First-principles data

| crystal | symmetry | system | functional | result | lab value |
|---|---|---|---|---|---|
| Ca3YAl8 | R3m | - | r²SCAN | energy above hull 8 meV/atom; cohesive energy 3.67 eV/atom; states at Fermi level 0.41 per eV per atom; unenhanced Sommerfeld coefficient 11.5 mJ/(mol K²); density 2.82 g/cm³ | - |
| Sr2Zn3In5 | P-4m2 | - | r²SCAN | energy above hull 52 meV/atom; cohesive energy 2.37 eV/atom; states at Fermi level 0.31 per eV per atom; unenhanced Sommerfeld coefficient 7.4 mJ/(mol K²); density 6.26 g/cm³ | - |
| Sc2AgZn2 | P4/mbm | - | r²SCAN | energy above hull 68 meV/atom; cohesive energy 3.08 eV/atom; states at Fermi level 0.78 per eV per atom; unenhanced Sommerfeld coefficient 9.15 mJ/(mol K²); density 5.90 g/cm³ | - |
| Ti2CoPd | P4/mmm | - | r²SCAN | energy above hull 45 meV/atom; cohesive energy 4.98 eV/atom; states at Fermi level 0.98 per eV per atom; unenhanced Sommerfeld coefficient 9.20 mJ/(mol K²); density 7.44 g/cm³ | - |
| Hf2VPt | Fm-3m | - | PBEsol+DMFT | electronic heat capacity coefficient γ 29.636 mJ/(mol K²) | - |
| tricalcium diborate (Ca3(BO3)2) | R-3c | - | r²SCAN | vibrational entropy (50 K) 10 J/(mol K); vibrational entropy (100 K) 42 J/(mol K); vibrational entropy (200 K) 119 J/(mol K); vibrational entropy (298 K) 186 J/(mol K); vibrational entropy (600 K) 334 J/(mol K); vibrational entropy (1000 K) 462 J/(mol K) | standard entropy 183.7 J/(mol K) (298 K) |
| L21 YCu2In | - | - | PBEsol | lowest optical phonon at the zone centre (negative if imaginary) 107.7 cm⁻¹; mean linear thermal expansion coefficient at 300 K 15.88 10⁻⁶/K; mean Grüneisen parameter at 300 K 2.002; heat capacity at constant pressure at 300 K 100.28 J/(mol K); entropy at 298.15 K 160.36 J/(mol K) | - |
| Sr3Ni2O6 | I4/mmm | - | r²SCAN+U | energy above hull 55 meV/atom; states at Fermi level 0.28 per eV per atom; unenhanced Sommerfeld coefficient 7.3 mJ/(mol K²); density 5.43 g/cm³ | - |
| Sr3Au2 | P4/mbm | - | r²SCAN | energy above hull 21 meV/atom; cohesive energy 3.12 eV/atom; states at Fermi level 0.75 per eV per atom; unenhanced Sommerfeld coefficient 8.80 mJ/(mol K²); density 6.76 g/cm³; formation energy with spin-orbit coupling -0.674 eV/atom | - |
| ReRh3 | P63/mmc | - | PBEsol+DMFT | electronic heat capacity coefficient γ 11.756 mJ/(mol K²) | - |
| copper(II) carbodiimide (CuCN2) | Cmcm | ultrathin sheet, 1 monolayer | PBEsol+DMFT | electronic heat capacity coefficient γ 3.528 mJ/(mol K²) | - |
| Ti4VIr5 | Pmmm | - | r²SCAN | energy above hull 46 meV/atom; cohesive energy 6.76 eV/atom; states at Fermi level 0.56 per eV per atom; unenhanced Sommerfeld coefficient 13.2 mJ/(mol K²); density 13.68 g/cm³; formation energy with spin-orbit coupling -0.856 eV/atom | - |
| TiB | P21/m | - | PBEsol+DMFT | electronic heat capacity coefficient γ 2.690 mJ/(mol K²) | TiB (Pnma): Sommerfeld coefficient 2.96 mJ/(mol K²) |
| Ga2AsSb | P3m1 | - | PET-OMAD-S (machine-learned potential) | entropy at 298.15 K 147.68 J/(mol K) | - |
| Mg4In3Sn | Pmma | - | r²SCAN | energy above hull 61 meV/atom; cohesive energy 2.27 eV/atom; states at Fermi level 0.40 per eV per atom; unenhanced Sommerfeld coefficient 7.60 mJ/(mol K²); density 5.06 g/cm³; formation energy with spin-orbit coupling -0.111 eV/atom | - |
| Ta6NbMo5 | Cmmm | - | r²SCAN | energy above hull 17 meV/atom; cohesive energy 7.02 eV/atom; states at Fermi level 0.84 per eV per atom; unenhanced Sommerfeld coefficient 23.6 mJ/(mol K²); density 13.62 g/cm³; formation energy with spin-orbit coupling -0.164 eV/atom | - |